First-principles data

Crystal & Space group & Functional & Result \\
\hline
CuGa$_{3}$As$_{2}$Te$_{2}$ & #115 & r²SCAN & cell volume V (8 atoms) 199.7 Å³ \\
Zn8Al8BiAs7S8 & R3m & r2SCANh & unit cell volume (hexagonal axes, 192 atoms) 4172 Å³; volume per atom 21.73 Å³ \\